GdSc3O6 (gadolinium scandium oxide) (P2_1/c, #14) was studied in r2SCAN, where its formation enthalpy equals -3.80 eV atom⁻¹. Within r2SCAN+rVV10, Br1 F1 Tl1 (Pm, #6) is found to have a formation enthalpy of -1.36 eV atom⁻¹.